First-principles data

crystal & symmetry & functional & remark & result \\
\hline
amorphous Co65Nb20Fe15 & - & r²SCAN & a learned potential made the glass; some cells are partly ordered; this method failed its lab check & vibrational thermal conductivity at room temperature 0.86 W m⁻¹ K⁻¹ \\
TiVO3 & #161 & r2SCAN+U & - & Ti RMS displacement per axis at 0 K 0.039 Å; V RMS displacement per axis at 0 K 0.038 Å; O RMS displacement per axis at 0 K 0.053 Å \\